DFT results

We ran DFT (r2SCAN) on CeRuAl in Pnma and found that its ε″ (interband, 3 eV) is 22 and its ε″ (interband, 5 eV) is 8.0. We ran DFT (r2SCAN) on CrCu2ZnN in P4/mmm (-4.5% biaxial strain in the (001) plane) (remark: doubtful) and found that its orbital moment m_orb of the most strongly magnetic element is -0.012 μ_B, its elastic strain energy is 46.62 meV per atom and its direction-averaged in-plane stress σip (positive for tension) is -15.84 GPa.